Simulation summary

1. rhombohedral YCsTe$_{2}$ [R3m, No. 160]: PET-OMat-S (machine-learned potential) ΔH$_{f}$ -1.41 eV atom⁻¹
2. rhombohedral HfLa$_{2}$MgO$_{6}$ [R3, No. 146]: DFT-HSE06 (remark: doubtful: it includes the strain energy of another functional's geometry) ΔH$_{f}$ -3.43 eV atom⁻¹
3. trigonal Np$_{2}$HgRb$_{3}$O$_{9}$ [P-3m1, No. 164]: DFT-r2SCAN ΔH$_{f}$ -2.31 eV atom⁻¹
4. cubic CuCo$_{4}$Ta [F-43m, No. 216]: SCAN (remark: doubtful: it includes the strain energy of another functional's geometry) ΔH$_{f}$ -0.03 eV atom⁻¹
5. tetragonal InPdBaGe$_{2}$ [I4mm, No. 107]: DFT-r2SCAN ΔH$_{f}$ -0.57 eV atom⁻¹
6. tetragonal SnHf$_{2}$Sb$_{3}$ [P-4m2, No. 115]: DFT-r2SCAN ΔH$_{f}$ -0.41 eV atom⁻¹
7. SnGe [Pmma]: DFT-r2SCAN ΔH$_{f}$ 0.07 eV atom⁻¹
8. K2ZnSb [R3m]: DFT-r2SCAN ΔH$_{f}$ -0.36 eV atom⁻¹
9. tetragonal CoAs$_{2}$O$_{4}$ [P4$_{2}$/m, No. 84]: r²SCAN+U ΔH$_{f}$ -1.36 eV atom⁻¹
10. orthorhombic HfCa$_{2}$GeO$_{6}$ [Cmc2$_{1}$, No. 36]: DFT-r2SCAN ΔH$_{f}$ -3.07 eV atom⁻¹
11. orthorhombic Gd$_{3}$AsSe$_{2}$ [Immm, No. 71]: DFT-r2SCAN ΔH$_{f}$ -1.99 eV atom⁻¹
12. orthorhombic VEuNaO$_{4}$ [Cmcm, No. 63]: DFT-r2SCAN ΔH$_{f}$ -2.81 eV atom⁻¹
13. monoclinic VKRbSeS$_{2}$ [C2/m, No. 12]: r²SCAN+rVV10 ΔH$_{f}$ -1.34 eV atom⁻¹
14. orthorhombic Sn$_{2}$Fe$_{8}$B$_{3}$ [Pmmn, No. 59]: DFT-r2SCAN ΔH$_{f}$ -0.04 eV atom⁻¹
15. trigonal SnEuSbO$_{6}$ [P312, No. 149]: DFT-r2SCAN ΔH$_{f}$ -2.15 eV atom⁻¹
16. Cs3Au2 [Pnma]: DFT-r2SCAN ΔH$_{f}$ -0.27 eV atom⁻¹
17. XeF2 [I4/mmm]: PET-MAD-S 1.6 (machine-learned potential) (remark: doubtful: it includes the strain energy of another functional's geometry) ΔH$_{f}$ -0.57 eV atom⁻¹ [experiment: formation enthalpy = -39.2 kcal/mol (solid, 298 K)]
18. orthorhombic TaI$_{2}$Br$_{2}$ [Immm, No. 71]: r²SCAN+rVV10 ΔH$_{f}$ -0.81 eV atom⁻¹
19. orthorhombic ZnGeO$_{3}$ [Pnma, No. 62]: DFT-r2SCAN ΔH$_{f}$ -1.67 eV atom⁻¹
20. SbAuNiSn [P3m1]: WC ΔH$_{f}$ -0.10 eV atom⁻¹
21. antiperovskite Mn3ZnN [Pm-3m]: DFT-r2SCAN ΔH$_{f}$ -0.36 eV atom⁻¹
22. monoclinic C$_{10}$H$_{10}$I$_{2}$N$_{2}$Pd [C2/m, No. 12]: DFT (LDA) (remark: doubtful: it includes the strain energy of another functional's geometry) ΔH$_{f}$ -0.12 eV atom⁻¹
23. orthorhombic Sn$_{2}$Mo [Fddd, No. 70]: PET-OMat-S (machine-learned potential) ΔH$_{f}$ 0.01 eV atom⁻¹
24. cubic Al$_{2}$Be$_{3}$Ce$_{3}$O$_{12}$ [Ia-3d, No. 230]: DFT-r2SCAN ΔH$_{f}$ -3.29 eV atom⁻¹
25. orthorhombic Al$_{5}$ZrHfSi [Imm2, No. 44]: DFT-r2SCAN ΔH$_{f}$ -0.43 eV atom⁻¹
26. monoclinic ThNiI [C2/m, No. 12]: r²SCAN+rVV10 ΔH$_{f}$ -0.88 eV atom⁻¹
27. trigonal Ti$_{2}$YN$_{3}$ [P-3m1, No. 164]: DFT-r2SCAN ΔH$_{f}$ -1.85 eV atom⁻¹
28. orthorhombic AlInCaS$_{4}$ [Cmcm, No. 63]: DFT-r2SCAN ΔH$_{f}$ -1.41 eV atom⁻¹
29. tetragonal Rh$_{8}$V [I4/mmm, No. 139]: DFT-r2SCAN ΔH$_{f}$ -0.19 eV atom⁻¹
30. Ba2MgZnN [P4/mmm]: PET-MAD-S 1.6 (machine-learned potential) ΔH$_{f}$ -0.38 eV atom⁻¹
31. monoclinic CaSr$_{5}$O$_{6}$ [C2/m, No. 12]: MACE-MPA-0 (machine-learned potential) ΔH$_{f}$ -2.88 eV atom⁻¹
32. monoclinic SnCsCl$_{2}$Br [Cm, No. 8]: DFT-PBEsol ΔH$_{f}$ -1.45 eV atom⁻¹